Computed values

Compound	Space group	Theory	Result
Cd3Zn3Mg2O8	Pm, monoclinic	SevenNet-l3i5 (machine-learned potential)	conventional cell volume 223.6 Å³; number of formula units Z 1
RbSbF4	C2, monoclinic	r2SCAN meta-GGA	conventional cell volume 231.4 Å³; number of formula units Z 2
NiAs-type MoN	-	DFT (PBE)	conventional cell volume (4 atoms) 40.19 Å³; volume per atom 10.05 Å³
BiLa7Br12	R-3m, rhombohedral	r2SCAN+rVV10	conventional cell volume (hexagonal axes, 60 atoms) 1807 Å³